Simulation summary

Q: What does DFT (r2SCAN) give for ZnBeSe2 (space group Pmn21)?
A: The average vibrational frequency of the zinc atoms is 154 cm-1, the average vibrational frequency of the beryllium atoms is 447 cm-1 and the average vibrational frequency of the selenium atoms is 167 cm-1.

Task: estimate the r2SCAN+rVV10 result for Ca4As2Te (space group Fd-3m).
Answer: average vibrational frequency of the calcium atoms 171 cm-1, average vibrational frequency of the arsenic atoms 137 cm-1 and average vibrational frequency of the tellurium atoms 79 cm-1

Task: estimate the r2SCAN+rVV10 result for orthorhombic BH6N (space group Cmc21).
Answer: average vibrational frequency of the nitrogen atoms 629 cm-1, average vibrational frequency of the hydrogen atoms 1550 cm-1 and average vibrational frequency of the boron atoms 625 cm-1

Q: What does DFT (r2SCAN) give for rhombohedral CuIn4S8Sn (space group R3m)?
A: The average vibrational frequency of the copper atoms is 94 cm-1, the average vibrational frequency of the indium atoms is 114 cm-1, the average vibrational frequency of the tin atoms is 116 cm-1 and the average vibrational frequency of the sulfur atoms is 230 cm-1.

Q: What does DFT (r2SCAN) give for tetragonal Ba3F2O5Sc2 (space group I4/mmm)?
A: The average vibrational frequency of the barium atoms is 105 cm-1, the average vibrational frequency of the scandium atoms is 304 cm-1, the average vibrational frequency of the oxygen atoms is 367 cm-1 and the average vibrational frequency of the fluorine atoms is 178 cm-1.

Q: What does r2SCAN+rVV10 give for monoclinic C2H7NS (space group Cc)?
A: The average vibrational frequency of the carbon atoms is 761 cm-1, the average vibrational frequency of the hydrogen atoms is 1686 cm-1, the average vibrational frequency of the nitrogen atoms is 686 cm-1 and the average vibrational frequency of the sulfur atoms is 218 cm-1.

Task: estimate the DFT (r2SCAN) result for orthorhombic Mg7N6Si (space group Ibam).
Answer: average vibrational frequency of the magnesium atoms 317 cm-1, average vibrational frequency of the silicon atoms 524 cm-1 and average vibrational frequency of the nitrogen atoms 509 cm-1

Task: estimate the r2SCAN+rVV10 result for tetragonal Br4Cs2Se (space group I4/mmm).
Answer: average vibrational frequency of the cesium atoms 55 cm-1, average vibrational frequency of the selenium atoms 122 cm-1 and average vibrational frequency of the bromine atoms 89 cm-1

Q: What does r2SCAN+rVV10 give for orthorhombic Ba2InLaS5 (space group Cmc21)?
A: The average vibrational frequency of the barium atoms is 89 cm-1, the average vibrational frequency of the lanthanum atoms is 114 cm-1, the average vibrational frequency of the indium atoms is 114 cm-1 and the average vibrational frequency of the sulfur atoms is 210 cm-1.

Task: estimate the DFT (r2SCAN) result for orthorhombic HoS3Sc (space group Pnma).
Answer: average vibrational frequency of the holmium atoms 93 cm-1, average vibrational frequency of the scandium atoms 222 cm-1 and average vibrational frequency of the sulfur atoms 237 cm-1

Task: estimate the r2SCAN+rVV10 result for hexagonal AgCaSb (space group P63mc).
Answer: average vibrational frequency of the calcium atoms 162 cm-1, average vibrational frequency of the silver atoms 86 cm-1 and average vibrational frequency of the antimony atoms 113 cm-1

Task: estimate the DFT (r2SCAN) result for monoclinic O8Sr2Zr3 (space group C2/m).
Answer: average vibrational frequency of the strontium atoms 142 cm-1, average vibrational frequency of the zirconium atoms 224 cm-1 and average vibrational frequency of the oxygen atoms 415 cm-1

Q: What does DFT (r2SCAN) give for Ag3AuS2 (space group I4132)?
A: The average vibrational frequency of the silver atoms is 73 cm-1, the average vibrational frequency of the gold atoms is 71 cm-1 and the average vibrational frequency of the sulfur atoms is 217 cm-1.

Task: estimate the DFT (r2SCAN) result for alpha-N4Si3.
Answer: average vibrational frequency of the silicon atoms 539 cm-1 and average vibrational frequency of the nitrogen atoms 690 cm-1

Q: What does r2SCAN+U give for tetragonal CrMoO6Sn (space group P42nm)?
A: The average vibrational frequency of the chromium atoms is 314 cm-1, the average vibrational frequency of the tin atoms is 209 cm-1, the average vibrational frequency of the molybdenum atoms is 258 cm-1 and the average vibrational frequency of the oxygen atoms is 473 cm-1.

Q: What does r2SCAN+rVV10 give for orthorhombic As3MnSr3 (space group Pnma)?
A: The average vibrational frequency of the strontium atoms is 110 cm-1, the average vibrational frequency of the manganese atoms is 168 cm-1 and the average vibrational frequency of the arsenic atoms is 129 cm-1.

Task: estimate the DFT (r2SCAN) result for tetragonal InPt5Si (space group P4/mmm).
Answer: average vibrational frequency of the platinum atoms 110 cm-1, average vibrational frequency of the indium atoms 133 cm-1 and average vibrational frequency of the silicon atoms 333 cm-1

Q: What does r2SCAN+rVV10 give for SrCuInTe3 (space group P21/m)?
A: The first moment of the normalized phonon density of states is 100 cm-1, the equivalent Debye temperature for the first phonon frequency moment is 191 K, the largest gap in the vibrational density of states (VDOS) is 7 cm-1, the vibrational zero-point energy is 18.6 meV atom⁻¹ and the specific heat capacity at constant volume cV (T = 298 K) is 0.226 J g⁻¹ K⁻¹.

Task: estimate the r2SCAN+rVV10 result for Cd2SnGeAs4 (space group I-4).
Answer: first moment of the normalized phonon density of states 151 cm-1, equivalent Debye temperature for the first phonon frequency moment 289 K, largest gap in the vibrational density of states (VDOS) 18 cm-1, vibrational zero-point energy 28.0 meV atom⁻¹ and specific heat capacity at constant volume cV (T = 298 K) 0.264 J g⁻¹ K⁻¹

Task: estimate the DFT (r2SCAN) result for triclinic CrInLa3S7 (space group P1).
Answer: average vibrational frequency of the lanthanum atoms 102 cm-1, average vibrational frequency of the indium atoms 131 cm-1, average vibrational frequency of the chromium atoms 164 cm-1 and average vibrational frequency of the sulfur atoms 221 cm-1

Q: What does DFT (r2SCAN) give for orthorhombic NaO4SiY (space group Pnma)?
A: The average vibrational frequency of the sodium atoms is 207 cm-1, the average vibrational frequency of the yttrium atoms is 195 cm-1, the average vibrational frequency of the silicon atoms is 584 cm-1 and the average vibrational frequency of the oxygen atoms is 471 cm-1.

Q: What does r2SCAN+rVV10 give for Cs2BaThS4 (space group P2/m)?
A: The average vibrational frequency of the cesium atoms is 57 cm-1, the average vibrational frequency of the barium atoms is 95 cm-1, the average vibrational frequency of the thorium atoms is 98 cm-1 and the average vibrational frequency of the sulfur atoms is 194 cm-1.

Q: What does r2SCAN+rVV10 give for orthorhombic PdS2 (space group Pbca)?
A: The average vibrational frequency of the palladium atoms is 151 cm-1 and the average vibrational frequency of the sulfur atoms is 292 cm-1.

Q: What does DFT (r2SCAN) give for rhombohedral C6Ca?
A: The average vibrational frequency of the calcium atoms is 157 cm-1 and the average vibrational frequency of the carbon atoms is 845 cm-1.

Q: What does r2SCAN+U give for Sr2CoReO6 (space group R-3)?
A: The first moment of the normalized phonon density of states is 293 cm-1, the equivalent Debye temperature for the first phonon frequency moment is 562 K, the largest gap in the vibrational density of states (VDOS) is 35 cm-1, the vibrational zero-point energy is 54.4 meV atom⁻¹ and the specific heat capacity at constant volume cV (T = 298 K) is 0.398 J g⁻¹ K⁻¹.

Task: estimate the DFT (r2SCAN) result for orthorhombic Ga2S4Sr (space group Cccm).
Answer: average vibrational frequency of the strontium atoms 100 cm-1, average vibrational frequency of the gallium atoms 184 cm-1 and average vibrational frequency of the sulfur atoms 248 cm-1

Q: What does DFT (r2SCAN) give for rhombohedral Ag6F12Pt (space group R-3)?
A: The first moment of the normalized phonon density of states is 197 cm-1, the equivalent Debye temperature for the first phonon frequency moment is 378 K, the largest gap in the vibrational density of states (VDOS) is 159 cm-1, the vibrational zero-point energy is 36.6 meV atom⁻¹ and the specific heat capacity at constant volume cV (T = 298 K) is 0.400 J g⁻¹ K⁻¹.

Q: What does r2SCAN+rVV10 give for orthorhombic EuI2 (space group Pnma)?
A: The average vibrational frequency of the europium atoms is 76 cm-1 and the average vibrational frequency of the iodine atoms is 75 cm-1.

Q: What does DFT (r2SCAN) give for monoclinic Ga4O8Si (space group C2/m)?
A: The average vibrational frequency of the gallium atoms is 253 cm-1, the average vibrational frequency of the silicon atoms is 455 cm-1 and the average vibrational frequency of the oxygen atoms is 513 cm-1.

Q: What does DFT (r2SCAN) give for rhombohedral CsF3Pb?
A: The average vibrational frequency of the cesium atoms is 55 cm-1, the average vibrational frequency of the lead atoms is 85 cm-1 and the average vibrational frequency of the fluorine atoms is 168 cm-1.

Q: What does DFT (r2SCAN) give for orthorhombic NbPZr (space group Pnma)?
A: The average vibrational frequency of the zirconium atoms is 173 cm-1, the average vibrational frequency of the niobium atoms is 208 cm-1 and the average vibrational frequency of the phosphorus atoms is 312 cm-1.

Task: estimate the r2SCAN+U result for trigonal F6InMnSc (space group P312).
Answer: average vibrational frequency of the manganese atoms 194 cm-1, average vibrational frequency of the scandium atoms 300 cm-1, average vibrational frequency of the indium atoms 50 cm-1 and average vibrational frequency of the fluorine atoms 251 cm-1